First-principles data

compound, space group, method, result
PdNiGeSi, Pmn21, PET-MAD-S 1.6 (machine-learned potential), volume of the unit cell (Z = 2) 112.8 Å³
ordered SnS1.2Se0.8, C2/m, r²SCAN+D3(BJ), unit-cell volume (30 atoms) 731.5 Å³
MgCdCr3O8, P63mc, PBE+U, unit cell volume 303.9 Å³; number of formula units Z 2
HfRh6Sn, P4/mmm, r²SCAN, unit cell volume 120.8 Å³; number of atoms in the cell 8; volume per atom 15.09 Å³
wurtzite Si0.5Ge0.5, -, Tersoff (force field), unit-cell volume (4 atoms) 85.09 Å³; volume per atom 21.27 Å³
TlPaWO6, Ima2, r²SCAN, volume of the unit cell 651.6 Å³; number of atoms in the cell 36
C7H10BN3, Cc, r²SCAN+D4, unit cell volume 815.6 Å³; number of formula units Z 4
ordered ZnS0.5Se0.5, Cm, vdW-DF2, unit cell volume 377.7 Å³; number of atoms in the cell 16
Cu2GeP2, I-42d, PET-OMat-S (machine-learned potential), conventional cell volume 333.3 Å³; number of atoms in the cell 20; volume per atom 16.66 Å³
Hg3Sb2, Pn-3m, GGA-PBEsol, unit-cell volume (10 atoms) 307.8 Å³; volume per atom 30.78 Å³
aluminum monotelluride, Fm-3m, r²SCAN, unit-cell volume 198.9 Å³; number of atoms in the cell 8
Nb2Br5Cl3, Cm, vdW-DF-cx, cell volume (20 atoms) 514.2 Å³; volume per atom 25.71 Å³